Simulation summary

Calculations on Ga2GeSe in P-4m2 with r2SCAN+rVV10 yield a volume of the unit cell of 93.88 Å³, a number of atoms in the cell of 4 and a volume per atom of 23.47 Å³.
Calculations on LaGd3O4Br4 in Amm2 with r2SCAN+rVV10 yield a unit cell volume (24 atoms) of 492.5 Å³ and a volume per atom of 20.52 Å³.
Calculations on TiAg3 in P63/mmc with SCAN+rVV10 yield a unit cell volume (Z = 2) of 135.0 Å³.
Calculations on Sn2GeSi in P2_1/m with r2SCAN meta-GGA yield a volume of the unit cell of 2290 Å³ and a number of formula units Z of 20.
With rSCAN, we obtain for Al2AsP in P4/mmm a unit cell volume of 68.11 Å³, a number of formula units Z of 1 and a volume per atom of 17.03 Å³.
With rigid-ion Morse (force field), we obtain for SrZrSi2O7 in C2 a volume of the conventional unit cell of 287.7 Å³, a number of formula units Z of 2 and a volume per atom of 13.08 Å³.
With r2SCAN meta-GGA, we obtain for Ta2Ga3Al4 in C2/m a volume of the conventional unit cell (Z = 2) of 284.9 Å³ and a volume per atom of 15.83 Å³.
With PBE+D3, we obtain for Ga4N3P in P3m1 a volume of the unit cell (Z = 1) of 111.2 Å³ and a volume per atom of 13.90 Å³.
Calculations on TaCu2 in Immm with DFT (PBEsol) yield a cell volume V (Z = 2) of 81.12 Å³ and a volume per atom of 13.52 Å³.
With r2SCAN meta-GGA, we obtain for TiVW2 in Immm a volume of the unit cell of 123.0 Å³ and a number of formula units Z of 2.
With MACE-MPA-0 (machine-learned potential), we obtain for PuGe3 in Pm-3m (remark: not the ground state) a volume of the conventional unit cell (Z = 1) of 78.10 Å³.
With PET-OMat-S (machine-learned potential), we obtain for SrPd2GaAl in I-4m2 a conventional cell volume of 206.9 Å³, a number of formula units Z of 2 and a volume per atom of 20.69 Å³.
Calculations on cubic perovskite lead metastannate in Pm-3m with DFT (PBE) yield a volume of the conventional unit cell of 72.05 Å³, a number of formula units Z of 1 and a volume per atom of 14.41 Å³.
Calculations on Bi2Rh2O7 in Fd-3m with SCAN yield a conventional cell volume of 1082 Å³, a number of atoms in the cell of 88 and a volume per atom of 12.30 Å³.
With PBE+rVV10L, we obtain for HfNbCN in P4/mmm a unit cell volume (Z = 1) of 46.13 Å³.
With PET-OMAD-S (machine-learned potential), we obtain for YZrSnC in P-6m2 a unit cell volume (Z = 2) of 155.0 Å³ and a volume per atom of 19.38 Å³.